Computed values

cubic BaIrP in P213; r²SCAN; zz component of the Ba electric-field-gradient tensor in its principal axis system: -7.29 ×10²¹ V/m²; EFG asymmetry parameter η at the Ba site: 0.00; Ba quadrupolar coupling constant CQ (absolute value): 41.6 MHz; max. NQR freq. (Ba): 20.8 MHz; zz component of the P electric-field-gradient tensor in its principal axis system: 2.45 ×10²¹ V/m²; EFG asymmetry parameter η at the P site: 0.00
trigonal MnS2O6F2 in P-3; r²SCAN+U+rVV10 shifted to the HSE06 gap; refractive index at 589 nm (E ⊥ c): 1.57; refractive index along the c axis at 589 nm: 1.51